Calculated properties

We ran HSE06 + SOC on tetragonal ZnGaAlTe4 in #82 and found that its undoped electrical conductivity over relaxation time at 900 K is 0.00014 ×10¹⁸ per Ω m s.
We ran r²SCAN + SOC on monoclinic Ag5ScF8 in #5 (remark: The undoped crystal's own electrons and holes change the coefficient by 10 μV/K or more up to 10¹⁹ per cm³ at 900 K, and the second set's often at heavier doping and lower temperature too. Those values, of which some even have their sign reversed, hang on the gap, and on giving electrons and holes the same relaxation time. r2SCAN usually makes a gap too narrow. HSE06 gives these bands a gap of 2.71 eV; The holes are so heavy that they may hop rather than move in bands, which the calculation assumes) and found that its undoped electrical conductivity over relaxation time at 900 K is 0.0071 ×10¹⁸ per Ω m s.
We ran r²SCAN + SOC on AlB2-type TiB2 in #191 (remark: The undoped crystal's own electrons and holes change the coefficient by 10 μV/K or more up to 10²¹ per cm³ at 300 K, up to 10²¹ at 600 K and up to 10²¹ at 900 K, and the second set's often at heavier doping and lower temperature too. Those values, of which some even have their sign reversed, hang on the overlap, and on giving electrons and holes the same relaxation time. r2SCAN can close a real gap) and found that its undoped electrical conductivity over relaxation time along the a axis at 300 K is 300 ×10¹⁸ per Ω m s, its undoped electrical conductivity over relaxation time along the a axis at 600 K is 290 ×10¹⁸ per Ω m s, its undoped electrical conductivity over relaxation time along the a axis at 900 K is 290 ×10¹⁸ per Ω m s, its undoped electrical conductivity over relaxation time along the c axis at 300 K is 260 ×10¹⁸ per Ω m s, its undoped electrical conductivity over relaxation time along the c axis at 600 K is 260 ×10¹⁸ per Ω m s and its undoped electrical conductivity over relaxation time along the c axis at 900 K is 260 ×10¹⁸ per Ω m s.
We ran r²SCAN + SOC on monoclinic Sr2Mg2As3 in #12 (remark: The undoped crystal's own electrons and holes change the coefficient by 10 μV/K or more up to 10¹⁸ per cm³ at 600 K and up to 10¹⁹ at 900 K, and the second set's often at heavier doping and lower temperature too. Those values hang on the gap, and on giving electrons and holes the same relaxation time. r2SCAN usually makes a gap too narrow. HSE06 gives these bands a gap of 1.00 eV) and found that its intrinsic σ/τ along the most conductive axis at 600 K is 0.016 ×10¹⁸ per Ω m s, its intrinsic σ/τ along the most conductive axis at 900 K is 0.26 ×10¹⁸ per Ω m s, its second-largest principal value of intrinsic σ/τ at 600 K is 0.0073 ×10¹⁸ per Ω m s, its second-largest principal value of intrinsic σ/τ at 900 K is 0.098 ×10¹⁸ per Ω m s, its undoped σ/τ along the least conducting axis at 600 K is 0.0015 ×10¹⁸ per Ω m s and its undoped σ/τ along the least conducting axis at 900 K is 0.020 ×10¹⁸ per Ω m s.
We ran r²SCAN + SOC on orthorhombic MoO3 in #63 and found that its undoped electrical conductivity over relaxation time along the a axis at 900 K is 0.00016 ×10¹⁸ per Ω m s, its intrinsic σ/τ along b at 900 K is 0.00017 ×10¹⁸ per Ω m s and its undoped electrical conductivity over relaxation time along the c axis at 900 K is 0.00044 ×10¹⁸ per Ω m s.
When LiAs in P21/c is calculated with HSE06 + SOC, the intrinsic σ/τ along the most conductive axis at 600 K is 0.00079 ×10¹⁸ per Ω m s, the intrinsic σ/τ along the most conductive axis at 900 K is 0.032 ×10¹⁸ per Ω m s, the second-largest principal value of intrinsic σ/τ at 600 K is 0.00070 ×10¹⁸ per Ω m s, the second-largest principal value of intrinsic σ/τ at 900 K is 0.030 ×10¹⁸ per Ω m s, the undoped σ/τ along the least conducting axis at 600 K is 0.00029 ×10¹⁸ per Ω m s and the undoped σ/τ along the least conducting axis at 900 K is 0.014 ×10¹⁸ per Ω m s.
When tetragonal Mg2Rh5GaB2 in #127 is calculated with r²SCAN + SOC (remark: The undoped crystal's own electrons and holes change the coefficient by 10 μV/K or more up to 10²¹ per cm³ at 300 K, up to 10²¹ at 600 K and up to 10²¹ at 900 K, and the second set's often at heavier doping and lower temperature too. Those values hang on the overlap, and on giving electrons and holes the same relaxation time. r2SCAN can close a real gap), the undoped electrical conductivity over relaxation time along the a axis at 300 K is 200 ×10¹⁸ per Ω m s, the undoped electrical conductivity over relaxation time along the a axis at 600 K is 200 ×10¹⁸ per Ω m s, the undoped electrical conductivity over relaxation time along the a axis at 900 K is 190 ×10¹⁸ per Ω m s, the undoped electrical conductivity over relaxation time along the c axis at 300 K is 560 ×10¹⁸ per Ω m s, the undoped electrical conductivity over relaxation time along the c axis at 600 K is 570 ×10¹⁸ per Ω m s and the undoped electrical conductivity over relaxation time along the c axis at 900 K is 570 ×10¹⁸ per Ω m s.
We ran r²SCAN + SOC on IrSb2 in P21/c (remark: The undoped crystal's own electrons and holes change the coefficient by 10 μV/K or more up to 10¹⁸ per cm³ at 600 K and up to 10¹⁹ at 900 K, and the second set's often at heavier doping and lower temperature too. Those values hang on the gap, and on giving electrons and holes the same relaxation time. HSE06 gives these bands a gap of 0.81 eV) and found that its intrinsic σ/τ along the most conductive axis at 300 K is 7.8e-05 ×10¹⁸ per Ω m s, its intrinsic σ/τ along the most conductive axis at 600 K is 0.076 ×10¹⁸ per Ω m s, its intrinsic σ/τ along the most conductive axis at 900 K is 0.89 ×10¹⁸ per Ω m s, its second-largest principal value of intrinsic σ/τ at 300 K is 5.3e-05 ×10¹⁸ per Ω m s, its second-largest principal value of intrinsic σ/τ at 600 K is 0.050 ×10¹⁸ per Ω m s and its second-largest principal value of intrinsic σ/τ at 900 K is 0.62 ×10¹⁸ per Ω m s.
We ran r²SCAN + SOC on orthorhombic TiP2 in #62 (remark: The undoped crystal's own electrons and holes change the coefficient by 10 μV/K or more up to 10²¹ per cm³ at 300 K, up to 10²¹ at 600 K and up to 10²¹ at 900 K, and the second set's often at heavier doping and lower temperature too. Those values, of which some even have their sign reversed, hang on the overlap, and on giving electrons and holes the same relaxation time. r2SCAN can close a real gap) and found that its undoped electrical conductivity over relaxation time at 300 K is 95 ×10¹⁸ per Ω m s, its undoped electrical conductivity over relaxation time at 600 K is 100 ×10¹⁸ per Ω m s and its undoped electrical conductivity over relaxation time at 900 K is 110 ×10¹⁸ per Ω m s.
When monoclinic Sr3Ge2N2 in #11 is calculated with r²SCAN + SOC (remark: The undoped crystal's own electrons and holes change the coefficient by 10 μV/K or more up to 10²¹ per cm³ at 300 K, up to 10²¹ at 600 K and up to 10²¹ at 900 K, and the second set's often at heavier doping and lower temperature too. Those values, of which some even have their sign reversed, hang on the overlap, and on giving electrons and holes the same relaxation time. r2SCAN can close a real gap. HSE06 gives these bands no gap), the undoped electrical conductivity over relaxation time at 300 K is 110 ×10¹⁸ per Ω m s, the undoped electrical conductivity over relaxation time at 600 K is 110 ×10¹⁸ per Ω m s and the undoped electrical conductivity over relaxation time at 900 K is 110 ×10¹⁸ per Ω m s.
When monoclinic Sn3TeSeS in #11 is calculated with HSE06 + SOC, the undoped σ/τ along the least conducting axis at 300 K is 4.1e-05 ×10¹⁸ per Ω m s, the undoped σ/τ along the least conducting axis at 600 K is 0.024 ×10¹⁸ per Ω m s and the undoped σ/τ along the least conducting axis at 900 K is 0.27 ×10¹⁸ per Ω m s.
We ran HSE06 + SOC on triclinic ZnIn3AsTe4 in #1 and found that its intrinsic σ/τ along the most conductive axis at 600 K is 2.6e-05 ×10¹⁸ per Ω m s, its intrinsic σ/τ along the most conductive axis at 900 K is 0.0024 ×10¹⁸ per Ω m s, its second-largest principal value of intrinsic σ/τ at 600 K is 2.6e-05 ×10¹⁸ per Ω m s, its second-largest principal value of intrinsic σ/τ at 900 K is 0.0024 ×10¹⁸ per Ω m s, its undoped σ/τ along the least conducting axis at 600 K is 2.4e-05 ×10¹⁸ per Ω m s and its undoped σ/τ along the least conducting axis at 900 K is 0.0021 ×10¹⁸ per Ω m s.
When Cd3Te2S in P3m1 is calculated with HSE06 + SOC, the undoped electrical conductivity over relaxation time along the a axis at 600 K is 0.0033 ×10¹⁸ per Ω m s, the undoped electrical conductivity over relaxation time along the a axis at 900 K is 0.054 ×10¹⁸ per Ω m s, the undoped electrical conductivity over relaxation time along the c axis at 600 K is 0.0023 ×10¹⁸ per Ω m s and the undoped electrical conductivity over relaxation time along the c axis at 900 K is 0.040 ×10¹⁸ per Ω m s.
When rhombohedral Li4Pt3Si in #155 is calculated with HSE06 + SOC, the undoped electrical conductivity over relaxation time at 300 K is 200 ×10¹⁸ per Ω m s, the undoped electrical conductivity over relaxation time at 600 K is 200 ×10¹⁸ per Ω m s and the undoped electrical conductivity over relaxation time at 900 K is 200 ×10¹⁸ per Ω m s.
When beta-As2Te3 in R-3m is calculated with HSE06 + SOC, the undoped electrical conductivity over relaxation time along the a axis at 300 K is 0.0032 ×10¹⁸ per Ω m s, the undoped electrical conductivity over relaxation time along the a axis at 600 K is 0.36 ×10¹⁸ per Ω m s, the undoped electrical conductivity over relaxation time along the a axis at 900 K is 2.4 ×10¹⁸ per Ω m s, the undoped electrical conductivity over relaxation time along the c axis at 300 K is 0.0016 ×10¹⁸ per Ω m s, the undoped electrical conductivity over relaxation time along the c axis at 600 K is 0.18 ×10¹⁸ per Ω m s and the undoped electrical conductivity over relaxation time along the c axis at 900 K is 1.2 ×10¹⁸ per Ω m s.
We ran r²SCAN + SOC on tetragonal ordered Mg0.25Hg0.75Se in #121 (remark: The undoped crystal's own electrons and holes change the coefficient by 10 μV/K or more up to 10¹⁹ per cm³ at 600 K and up to 10²⁰ at 900 K, and the second set's often at heavier doping and lower temperature too. Those values, of which some even have their sign reversed, hang on the gap, and on giving electrons and holes the same relaxation time. r2SCAN usually makes a gap too narrow. HSE06 gives these bands a gap of 0.69 eV) and found that its undoped electrical conductivity over relaxation time along the a axis at 300 K is 0.013 ×10¹⁸ per Ω m s, its undoped electrical conductivity over relaxation time along the a axis at 600 K is 0.32 ×10¹⁸ per Ω m s, its undoped electrical conductivity over relaxation time along the a axis at 900 K is 1.1 ×10¹⁸ per Ω m s, its undoped electrical conductivity over relaxation time along the c axis at 300 K is 0.012 ×10¹⁸ per Ω m s, its undoped electrical conductivity over relaxation time along the c axis at 600 K is 0.30 ×10¹⁸ per Ω m s and its undoped electrical conductivity over relaxation time along the c axis at 900 K is 1.0 ×10¹⁸ per Ω m s.
When orthorhombic DyMoB4 in #55 is calculated with HSE06, the undoped electrical conductivity over relaxation time at 300 K is 0.00033 ×10¹⁸ per Ω m s, the undoped electrical conductivity over relaxation time at 600 K is 0.13 ×10¹⁸ per Ω m s and the undoped electrical conductivity over relaxation time at 900 K is 1.1 ×10¹⁸ per Ω m s.
We ran HSE06 + SOC on triclinic As2Te2S in #2 and found that its undoped electrical conductivity over relaxation time at 600 K is 0.0069 ×10¹⁸ per Ω m s and its undoped electrical conductivity over relaxation time at 900 K is 0.14 ×10¹⁸ per Ω m s.
When orthorhombic BaCaMgTe3 in #63 is calculated with HSE06 + SOC, the undoped electrical conductivity over relaxation time along the a axis at 900 K is 3.4e-05 ×10¹⁸ per Ω m s, the intrinsic σ/τ along b at 900 K is 1.9e-05 ×10¹⁸ per Ω m s and the undoped electrical conductivity over relaxation time along the c axis at 900 K is 2.1e-05 ×10¹⁸ per Ω m s.
We ran r²SCAN + SOC on K2SiP2 in Ibam and found that its undoped electrical conductivity over relaxation time at 900 K is 0.00081 ×10¹⁸ per Ω m s.
When monoclinic YAg2SbS4 in #10 is calculated with HSE06 + SOC, the undoped electrical conductivity over relaxation time at 600 K is 0.0021 ×10¹⁸ per Ω m s and the undoped electrical conductivity over relaxation time at 900 K is 0.059 ×10¹⁸ per Ω m s.
We ran HSE06 + SOC on tetragonal NaZnP in #129 and found that its undoped electrical conductivity over relaxation time at 900 K is 0.00022 ×10¹⁸ per Ω m s.
We ran HSE06 + SOC on orthorhombic Na2AuAs in #63 and found that its undoped electrical conductivity over relaxation time at 600 K is 0.014 ×10¹⁸ per Ω m s and its undoped electrical conductivity over relaxation time at 900 K is 0.23 ×10¹⁸ per Ω m s.
We ran r²SCAN + SOC on tetragonal AgAl5Se8 in #111 and found that its undoped electrical conductivity over relaxation time along the a axis at 900 K is 0.00016 ×10¹⁸ per Ω m s and its undoped electrical conductivity over relaxation time along the c axis at 900 K is 3.9e-05 ×10¹⁸ per Ω m s.